Simulation summary

TiNb$_{2}$WN$_{4}$ (titanium niobium tungsten nitride) in P3m1 by PET-OMAD-S (machine-learned potential) -> unit cell volume 81.84 Å³, number of formula units Z 1, volume per atom 10.23 Å³
NaBr2F in P4/mmm by PET-MAD-S 1.6+D3(BJ) (machine-learned potential) -> volume of the conventional unit cell (4 atoms) 92.72 Å³
AlGaBi$_{2}$O$_{8}$ (aluminum gallium bismuth oxide) in Immm by hybrid DFT (HSE06) -> cell volume 272.4 Å³, number of formula units Z 2, volume per atom 11.35 Å³
CaMg2N2 in P-3m1 by DFT (r2SCAN) -> unit cell volume 65.35 Å³, number of atoms in the cell 5, volume per atom 13.07 Å³
V$_{2}$In$_{2}$N (vanadium indium nitride) in R-3m by DFT (r2SCAN) -> volume of the unit cell (hexagonal axes, Z = 3) 235.7 Å³
Bi$_{2}$NiTiO$_{6}$ (bismuth nickel titanium oxide) in P2$_{1}$/c by r2SCAN+U -> unit cell volume (20 atoms) 239.8 Å³
KLiCd$_{3}$S$_{4}$ (potassium lithium cadmium sulfide) in R3m by HSEsol -> unit cell volume (hexagonal axes, 27 atoms) 634.0 Å³, volume per atom 23.48 Å³
RbZn4As3 in R-3m by r2SCAN+rVV10 -> conventional cell volume (hexagonal axes, Z = 3) 531.4 Å³